Rb4ClBr3 [Pm-3m] | DFT-PBEsol | mean electron effective mass: 0.38 electron masses
ZnBiCl [No. 63] | DFT (LDA) | lowest optical phonon at the zone centre (negative if imaginary): 24.75 cm⁻¹
CsRb3K2As2 [No. 156], under 2 GPa pressure | DFT-r2SCAN | lattice constant a: 5.680 Å | lattice constant c: 10.60 Å | density: 3.462 g/cm³ | mean distance to the nearest neighbour: 3.391 Å | shortest distance from As to its first shell of neighbours: 3.279 Å | longest distance from As to its first shell of neighbours: 3.743 Å
CuBr-IV | DFT-HSE06 | theoretical least direct gap: 2.52 eV | theoretical band gap with spin-orbit coupling: 2.46 eV [expt.: CuBr (cubic, F-43m): band gap = 2.94 eV (293 K); CuBr (γ, F-43m): band gap = 2.91 eV (298 K, direct)]
BiSbOS2 [No. 129], -1.5% (001) biaxial strain | SevenNet-l3i5+D3(BJ) (machine-learned potential) | lowest optical phonon at the zone centre (negative if imaginary): 31.51 cm⁻¹
NaCl-type GaTe, substitutional indium on the gallium site (InGa), on 1 of 27 sublattice sites | DFT-r2SCAN | lattice constant a: 5.883 Å | mean distance from the doped site to its 6 nearest neighbours: 2.999 Å | change in volume per atom: 0.747 %
Ta5Fe4Ru [No. 123] | DFT-r2SCAN | net magnetic moment: 0.46 μB per atom
alpha-quartz SiO2 [No. 154], pair made of substitutional arsenic on the silicon site and a silicon monovacancy (AsSi–VSi) | DFT-r2SCAN (remark: As_Si–v_Si(+1) may not be converged) | binding energy (positive if they attract) (As_Si(+1) + v_Si(0) → As_Si–v_Si(+1)): 0.97 eV